First-principles data

- Sr3AgBiO6 (R-3c), at 300 K: r²SCAN lattice thermal conductivity within one 100 nm grain (a) 1.2 W/(m K), lattice thermal conductivity within one 100 nm grain (b) 1.2 W/(m K), lattice thermal conductivity within one 100 nm grain (c) 1.7 W/(m K)
- GdScO$_{3}$ (gadolinium scandium oxide) (R-3), temperature: 600 K: r²SCAN lattice thermal conductivity within one 100 nm grain (a) 2.6 W/(m K), lattice thermal conductivity within one 100 nm grain (b) 2.6 W/(m K), lattice thermal conductivity within one 100 nm grain (c) 2.3 W/(m K)
- Nd$_{2}$Ta$_{2}$O$_{7}$Cl$_{2}$ (C2/m), temperature: 300 K: r²SCAN lattice thermal conductivity within one 100 nm grain (a) 2.9 W/(m K), lattice thermal conductivity within one 100 nm grain (b) 8.2 W/(m K), lattice thermal conductivity within one 100 nm grain (c) 2.9 W/(m K)
- BaMnBiF (barium manganese bismuth fluoride) (P4/nmm), temperature: 300 K: r2SCAN+rVV10 lattice thermal conductivity within one 100 nm grain (a) 2.9 W/(m K), lattice thermal conductivity within one 100 nm grain (b) 2.9 W/(m K), lattice thermal conductivity within one 100 nm grain (c) 2.1 W/(m K)
- BaSr$_{3}$Ge$_{2}$ (barium strontium germanide) (Pmc2$_{1}$), temperature: 300 K: r²SCAN lattice thermal conductivity within one 100 nm grain (a) 0.78 W/(m K), lattice thermal conductivity within one 100 nm grain (b) 0.76 W/(m K), lattice thermal conductivity within one 100 nm grain (c) 0.71 W/(m K)
- SrRuO$_{3}$ (strontium ruthenium oxide) (C2/m), temperature: 300 K: r²SCAN lattice thermal conductivity within one 100 nm grain (a) 3.5 W/(m K), lattice thermal conductivity within one 100 nm grain (b) 13 W/(m K), lattice thermal conductivity within one 100 nm grain (c) 4.5 W/(m K)
- CaBiO(PO4) (P-1), at 300 K: r²SCAN lattice thermal conductivity within one 100 nm grain (a) 2.1 W/(m K), lattice thermal conductivity within one 100 nm grain (b) 1.9 W/(m K), lattice thermal conductivity within one 100 nm grain (c) 2.2 W/(m K)
- DyBi$_{2}$O$_{4}$Cl (P4/mmm), temperature: 300 K: r²SCAN lattice thermal conductivity within one 100 nm grain (a) 7.0 W/(m K), lattice thermal conductivity within one 100 nm grain (b) 7.0 W/(m K), lattice thermal conductivity within one 100 nm grain (c) 0.86 W/(m K)
- Zn2BeO3 (Imm2), at 300 K: r²SCAN lattice thermal conductivity within one 100 nm grain (a) 17 W/(m K), lattice thermal conductivity within one 100 nm grain (b) 11 W/(m K), lattice thermal conductivity within one 100 nm grain (c) 10 W/(m K)
- BaTe$_{2}$ (barium telluride) (I4/mcm), temperature: 300 K: r2SCAN+rVV10 lattice thermal conductivity within one 100 nm grain (a) 1.3 W/(m K), lattice thermal conductivity within one 100 nm grain (b) 1.3 W/(m K), lattice thermal conductivity within one 100 nm grain (c) 1.3 W/(m K)
- Nd3MnGaS7 (P63), at 300 K: r²SCAN lattice thermal conductivity within one 100 nm grain (a) 1.0 W/(m K), lattice thermal conductivity within one 100 nm grain (b) 1.0 W/(m K), lattice thermal conductivity within one 100 nm grain (c) 1.7 W/(m K)
- Cu2ZnO4 (I41/amd), at 600 K: r²SCAN lattice thermal conductivity within one 100 nm grain (a) 12 W/(m K), lattice thermal conductivity within one 100 nm grain (b) 12 W/(m K), lattice thermal conductivity within one 100 nm grain (c) 2.0 W/(m K)
- YbPO$_{4}$ (I4$_{1}$/amd), temperature: 600 K: r²SCAN lattice thermal conductivity within one 100 nm grain (a) 4.0 W/(m K), lattice thermal conductivity within one 100 nm grain (b) 4.0 W/(m K), lattice thermal conductivity within one 100 nm grain (c) 5.3 W/(m K)
- BaInIO$_{6}$ (P312), temperature: 300 K: r²SCAN lattice thermal conductivity within one 100 nm grain (a) 3.5 W/(m K), lattice thermal conductivity within one 100 nm grain (b) 3.5 W/(m K), lattice thermal conductivity within one 100 nm grain (c) 2.2 W/(m K)
- Ba$_{3}$Fe$_{2}$TiO$_{9}$ (barium iron titanium oxide) (P6$_{3}$mc), temperature: 600 K: r2SCAN+U lattice thermal conductivity within one 100 nm grain (a) 1.7 W/(m K), lattice thermal conductivity within one 100 nm grain (b) 1.7 W/(m K), lattice thermal conductivity within one 100 nm grain (c) 2.0 W/(m K)
- EuPSe$_{3}$ (P2$_{1}$/c), temperature: 600 K: r2SCAN+rVV10 lattice thermal conductivity within one 100 nm grain (a) 0.50 W/(m K), lattice thermal conductivity within one 100 nm grain (b) 0.53 W/(m K), lattice thermal conductivity within one 100 nm grain (c) 0.63 W/(m K)
- ScTaO4 (P21/c), at 300 K: r²SCAN lattice thermal conductivity within one 100 nm grain (a) 5.2 W/(m K), lattice thermal conductivity within one 100 nm grain (b) 6.2 W/(m K), lattice thermal conductivity within one 100 nm grain (c) 8.3 W/(m K)
- Ca2Mg2As2O (I4/mmm), at 300 K: r²SCAN lattice thermal conductivity within one 100 nm grain (a) 6.9 W/(m K), lattice thermal conductivity within one 100 nm grain (b) 6.9 W/(m K), lattice thermal conductivity within one 100 nm grain (c) 3.1 W/(m K)
- Nb$_{3}$SBr$_{7}$ (P3m1), temperature: 300 K: r2SCAN+rVV10 lattice thermal conductivity within one 100 nm grain (a) 3.5 W/(m K), lattice thermal conductivity within one 100 nm grain (b) 3.5 W/(m K), lattice thermal conductivity within one 100 nm grain (c) 0.71 W/(m K)
- BaGeSiS4 (P21/m), at 600 K: r2SCAN+rVV10 lattice thermal conductivity within one 100 nm grain (a) 0.73 W/(m K), lattice thermal conductivity within one 100 nm grain (b) 1.3 W/(m K), lattice thermal conductivity within one 100 nm grain (c) 0.57 W/(m K)
- La$_{2}$CoPtO$_{6}$ (lanthanum cobalt platinum oxide) (P2$_{1}$/c), temperature: 300 K: r2SCAN+U lattice thermal conductivity within one 100 nm grain (a) 3.3 W/(m K), lattice thermal conductivity within one 100 nm grain (b) 2.9 W/(m K), lattice thermal conductivity within one 100 nm grain (c) 3.2 W/(m K)
- MgSe (magnesium selenide) (P6$_{3}$/m), temperature: 300 K: r2SCAN+rVV10 lattice thermal conductivity within one 100 nm grain (a) 1.5 W/(m K), lattice thermal conductivity within one 100 nm grain (b) 1.5 W/(m K), lattice thermal conductivity within one 100 nm grain (c) 4.7 W/(m K)
- ZnF$_{3}$ (zinc fluoride) (R-3c), temperature: 300 K: r²SCAN (remark: metallic, and in good metals electrons carry most of the heat; the lattice part leaves out scattering by electrons, so may be too high) lattice thermal conductivity within one 100 nm grain (a) 3.8 W/(m K), lattice thermal conductivity within one 100 nm grain (b) 3.8 W/(m K), lattice thermal conductivity within one 100 nm grain (c) 5.8 W/(m K)
- YGaIrO$_{6}$ (yttrium gallium iridium oxide) (P-31c), temperature: 300 K: r²SCAN lattice thermal conductivity within one 100 nm grain (a) 4.9 W/(m K), lattice thermal conductivity within one 100 nm grain (b) 4.9 W/(m K), lattice thermal conductivity within one 100 nm grain (c) 3.9 W/(m K)
- orthorhombic SiAs2 (Pbam), at 600 K: r2SCAN+rVV10 lattice thermal conductivity within one 100 nm grain (a) 1.7 W/(m K), lattice thermal conductivity within one 100 nm grain (b) 0.57 W/(m K), lattice thermal conductivity within one 100 nm grain (c) 13 W/(m K)
- ZnGaPS (R3m), at 600 K: r²SCAN lattice thermal conductivity within one 100 nm grain (a) 6.1 W/(m K), lattice thermal conductivity within one 100 nm grain (b) 6.1 W/(m K), lattice thermal conductivity within one 100 nm grain (c) 5.4 W/(m K)
- SrVSeO$_{6}$ (P-31c), temperature: 300 K: r²SCAN lattice thermal conductivity within one 100 nm grain (a) 4.1 W/(m K), lattice thermal conductivity within one 100 nm grain (b) 4.1 W/(m K), lattice thermal conductivity within one 100 nm grain (c) 2.2 W/(m K)
- CuRhO$_{2}$ (copper rhodium oxide) (P6$_{3}$/mmc), temperature: 600 K: r²SCAN lattice thermal conductivity within one 100 nm grain (a) 20 W/(m K), lattice thermal conductivity within one 100 nm grain (b) 20 W/(m K), lattice thermal conductivity within one 100 nm grain (c) 20 W/(m K)
- Sr$_{3}$Ca$_{5}$Te$_{8}$ (strontium calcium telluride) (R-3m), temperature: 600 K: r2SCAN+rVV10 lattice thermal conductivity within one 100 nm grain (a) 2.1 W/(m K), lattice thermal conductivity within one 100 nm grain (b) 2.1 W/(m K), lattice thermal conductivity within one 100 nm grain (c) 2.2 W/(m K)
- CsPdAlF$_{6}$ (cesium palladium aluminum fluoride) (Pnma), temperature: 300 K: r²SCAN lattice thermal conductivity within one 100 nm grain (a) 0.89 W/(m K), lattice thermal conductivity within one 100 nm grain (b) 1.7 W/(m K), lattice thermal conductivity within one 100 nm grain (c) 0.77 W/(m K)
- Sr$_{2}$InOsO$_{6}$ (strontium indium osmium oxide) (P2$_{1}$/c), temperature: 300 K: r²SCAN lattice thermal conductivity within one 100 nm grain (a) 3.0 W/(m K), lattice thermal conductivity within one 100 nm grain (b) 2.9 W/(m K), lattice thermal conductivity within one 100 nm grain (c) 3.1 W/(m K)
- Mg$_{2}$Mn$_{2}$Ta$_{2}$O$_{9}$ (magnesium manganese tantalum oxide) (P-3c1), temperature: 600 K: r2SCAN+U lattice thermal conductivity within one 100 nm grain (a) 2.4 W/(m K), lattice thermal conductivity within one 100 nm grain (b) 2.4 W/(m K), lattice thermal conductivity within one 100 nm grain (c) 2.1 W/(m K)